Computed values

Al7 Cu24 Pb1 [No. 44]; r²SCAN; bulk elastic modulus 144 GPa
cubic double perovskite strontium aluminum tantalate, Pt substituting for Al (PtAl), 1 in 4; r²SCAN; lattice parameter along the a axis 7.865 Å; average of the 6 shortest interatomic distances from the doping site 2.045 Å; ΔV_atom/V_atom 2.752 %
Ni1 Sn2 Y8 [No. 12]; r²SCAN; V_zz at the Ni nucleus 5.42 ×10²¹ V/m²; EFG asymmetry parameter η at the Ni site 0.33; Ni quadrupolar coupling magnitude 21.2 MHz; highest nuclear quadrupole resonance frequency of nickel 10.8 MHz; V_zz at the Sn nucleus 10.2 ×10²¹ V/m²; EFG asymmetry parameter η at the Sn site 0.20
Al2 B1 P3 [No. 156], at 1.5 GPa; r²SCAN; lattice parameter along the a axis 3.633 Å; lattice constant c 9.091 Å; ρ_calc 2.519 g/cm^3; average nearest-neighbour interatomic distance 2.163 Å; minimum distance from P to its nearest neighbors 1.966 Å; maximum first-shell bond length around phosphorus 2.355 Å
Ag1 Al1 Hg2 Te4 [No. 121], at 1.5 GPa; PET-OMat-S (machine-learned potential) (remark: without LO-TO splitting); maximum zone-center phonon frequency (no LO-TO splitting) 298 cm^-1
B2 F2 O3 Sn1 [No. 157]; r²SCAN; V_zz at the O nucleus -9.36 ×10²¹ V/m²; EFG asymmetry parameter η at the O site 0.70; O quadrupolar coupling magnitude 5.79 MHz; highest nuclear quadrupole resonance frequency of oxygen 1.61 MHz; V_zz at the F nucleus 15.2 ×10²¹ V/m²; EFG asymmetry parameter η at the F site 0.00
Bi4 I2 Ru1 [No. 87]; r2SCAN+D3(BJ); mean atomic volume 34.4 Å3/atom
Ag1 Na1 Po1 [No. 129]; r2SCAN+rVV10; V_zz at the Po nucleus 23.5 ×10²¹ V/m²; EFG asymmetry parameter η at the Po site 0.00
Al2 Au1 Hf1 [No. 123]; r²SCAN; CIE 1976 lightness 76; CIELAB a* 0.00; color parameter b* 1; metric chroma C*_ab 1
monoclinic Li3TaO4 (20-1)/tetragonal BaTe3 (100); r2SCAN+rVV10; work of separation W_sep 0.66 J m⁻²; shortest nearest-neighbor distance across the interface 2.58 Å; interface dipole -0.02 eV
Ge4 Ir1 [No. 68]; r²SCAN; nearest-neighbour Ir–Ge distance 2.54 Å
CsInSnF6 [P312]; GGA-PBEsol (remark: doubtful); orientationally averaged effective hole mass (harmonic average) 3.342 mₑ
Hf2 Ir1 Zr1 [No. 63]; r²SCAN; CIE 1976 lightness 78; CIELAB a* -1; color parameter b* 5; metric chroma C*_ab 5
Sc2Fe3Si [P63/mmc]; r²SCAN; Sc 3d electron count per atom (filled states) 2.0; occupied Sc 3d band center relative to the Fermi level -1.82 eV; Fe 3d electron count per atom (filled states) 6.8; occupied Fe 3d band center relative to the Fermi level -2.28 eV; Si 3p electron count per atom (filled states) 3.4; occupied Si 3p band center relative to the Fermi level -3.47 eV
Ag1 Au1 Cs4 Sb2 [No. 12]; r2SCAN+rVV10; Sb 5s electron count per atom (filled states) 1.7; occupied Sb 5s band center relative to the valence band maximum -8.22 eV; Sb 5p electron count per atom (filled states) 4.5; occupied Sb 5p band center relative to the valence band maximum -1.13 eV
Cd1 Cr2 S3 Se1 [No. 44], double counting: following, kelvin: 600; r2SCAN+DMFT at 600 K; percentage of magnetic-ion-derived states at the poorer edge of the DMFT gap E_g, reported as 0 if E_g is zero or set by a wide band 56 %
Cu1 Pt1 Zr2 [No. 11]; r²SCAN; CIE 1976 lightness 77; CIELAB a* 2; color parameter b* 10; metric chroma C*_ab 10
Ag3 Au12 Sc1 [No. 123]; r²SCAN; ε_2 at 3 eV excluding the intraband (Drude) term 8.3; ε_2 at 5 eV excluding the intraband (Drude) term 5.4
Al2 Ga4 N1 Sb5 [No. 6]; HSE; calculated band gap 0.00 eV
As1 Cd2 P3 Si2 [No. 5]; r²SCAN; static dielectric constant κ 12.5
Mo1 Nb1 [No. 221], -3% uniaxial strain along [110]; GGA-PBEsol; ρ_calc 9.723 g/cm^3; average nearest-neighbour interatomic distance 2.714 Å; minimum distance from Nb to its nearest neighbors 2.714 Å; maximum first-shell bond length around niobium 2.800 Å; mean ε_trans 1.115 %
Ca2 Ga4 Ir1 Zn3 [No. 115]; r²SCAN; Ga 4p electron count per atom (filled states) 2.9; occupied Ga 4p band center relative to the Fermi level -3.01 eV
neptunium dihydride (NpH2) [No. 225], +2.4% biaxial strain in the (001) plane, other dimensions held; rVV10 (remark: not the ground state); density of states within about 0.2 eV of the Fermi energy 1.391 states/eV per atom; Fermi velocity averaged over the Fermi surface 1.302 10⁵ m/s; spin polarization P close to the Fermi level 73.15 %; largest local magnetic moment (spin contribution) 3.166 μB; strain energy 7.444 meV/atom; half-trace of the in-plane stress tensor (compression negative) 3.570 GPa
interfacial nitrogen impurity on germanium lattice sites, NiGe(001) on Ge(001), 1.03×10¹⁴ per cm²; HSE (remark: another sort of site lies lower; the contact is strongly strained; an idealized interface; the same calculation in r2SCAN failed its lab check); relative energy when substituting for Ge in the bulk-like region of Ge (main interface site = 0) 1.90 eV; energy for Ge-site substitution in the third atomic layer of Ge with respect to the main interfacial site 0.62 eV; substitutional impurity energy in the first atomic plane of germanium, referenced to the principal interfacial site 0.00 eV; interfacial interstitial energy relative to the main interface site -0.22 eV; E(Ge site, bulk NiGe) − E(main interface site) 2.73 eV